Computed values

Fm-3m PbTe(100)/Fd-3m Ge(100) by r²SCAN+rVV10 → separation work 0.859 J/m2, shortest distance across the interface 2.67 Å